Computed values

CaFe$_{3}$O$_{5}$ (calcium iron oxide) (Cmcm, #63) / r2SCAN+U / formation energy relative to the convex hull 0.0 meV/atom / density 4.95 g/cc
Na3As-type Na$_{3}$P / DFT (r2SCAN) / formation energy relative to the convex hull 0.0 meV/atom / atomization energy per atom 2.12 eV per atom / density 1.80 g/cc; vs measured: density 1.74 g/cm³ (Na3As type, 298 K)
CsAu(IO$_{3}$)$_{4}$ (C2, #5) / DFT (r2SCAN) / formation energy relative to the convex hull 5 meV/atom / atomization energy per atom 2.86 eV per atom / density 5.40 g/cc / E$_{form}$ (SOC) -0.446 eV per atom
H$_{3}$BO$_{3}$ (P3$_{2}$, #145) / r2SCAN+rVV10 / formation energy relative to the convex hull 0.0 meV/atom / atomization energy per atom 4.76 eV per atom / density 1.68 g/cc; vs measured: H3BO3 (sassolite, P-1): density 1.48 g/cm³ (from X-ray cell); H3BO3 (P-1): cohesive energy 3057.5 kJ/mol (298 K, standard enthalpy of atomisation)
Li8ThSe6 (R-3) / DFT (r2SCAN) / formation energy relative to the convex hull 3 meV/atom / atomization energy per atom 3.80 eV per atom / density 4.11 g/cc / E$_{form}$ (SOC) -1.546 eV per atom
Sr$_{6}$Fe$_{5}$O$_{15}$ (strontium iron oxide) (P1, #1) / r2SCAN+U / formation energy relative to the convex hull 94 meV/atom / density 5.01 g/cc
PmBiPa$_{2}$O$_{8}$ (promethium bismuth protactinium oxide) (Pmmm, #47) / DFT (r2SCAN) (remark: 4f levels left out) / formation energy relative to the convex hull 20 meV/atom / density 9.63 g/cc
CsPbMnCl$_{6}$ (cesium lead manganese chloride) (P1, #1) / r2SCAN+U+rVV10 / formation energy relative to the convex hull 46 meV/atom / density 4.01 g/cc / E$_{form}$ (SOC) -1.509 eV per atom